formula; space group; functional; remark; me* [m₀]
Ag3SbS2Se2; C2; r2SCAN+D4; doubtful: the gap is so narrow that the bands may be inverted; 0.06
Cs4LiI5; R-3m; EV93; -; 0.41